Formula; Symmetry; Case; Functional; Remark; Result
Cu1 In1 Sc1; F-43m, No. 216; -; r²SCAN; doubtful: two programs disagree under PBEsol; total EPC strength λ 0.555
Ga3 Sr2 Zn1; Pmm2, No. 25; -; r²SCAN; -; "total EPC strength λ 0.482; electronic mean free path ℓ at 300 K 5.115 nm"
C1 N3 Ta1 W3; Pmm2, No. 25; lattice parameters set to VW3CN3 values; PBEsol; -; "total EPC strength λ 0.625; electronic mean free path ℓ at 300 K 6.444 nm"
NiAs-type titanium arsenide; P6_3/mmc, No. 194; strained +3% in shear between [11-20] and [1-100]; r²SCAN; -; "total EPC strength λ 0.340; electronic mean free path ℓ at 300 K 4.034 nm"
MgY3C; Pm-3m; -; PBEsol; doubtful: two programs disagree under PBEsol; total EPC strength λ 1.366